Q: What does r2SCAN give for CaFe2O4-type NaTi<sub>2</sub>O<sub>4</sub>?
A: The root-mean-square band velocity at E<sub>F</sub> is 1.90 10⁵ m/s, the a-axis plasma energy ħω_p is 0.64 eV, the plasma frequency ω<sub>p</sub> along b is 2.62 eV and the c-axis plasma energy ħω_p is 0.72 eV.

Task: estimate the r²SCAN+rVV10 result for RuIrO<sub>5</sub> [Cmcm].
Answer: average volume per atom 11.8 Å³/atom